* GaIr5Sc6 (Immm): DFT-r2SCAN states at the Fermi level 0.18 per eV per atom
* non-crystalline indium tin magnesium oxide (Sn/(In+Sn+Mg) = 0.2, Mg/(In+Sn+Mg) = 0.14): r²SCAN+rVV10 (remark: a learned potential made the glass; this method failed its lab check; its conductivities tend to be low) Allen-Feldman thermal conductivity (100 K) 0.434 W/(m K), Allen-Feldman thermal conductivity (150 K) 0.578 W/(m K), Allen-Feldman thermal conductivity (200 K) 0.680 W/(m K), Allen-Feldman thermal conductivity (250 K) 0.750 W/(m K), Allen-Feldman thermal conductivity (400 K) 0.858 W/(m K), Allen-Feldman thermal conductivity (500 K) 0.890 W/(m K)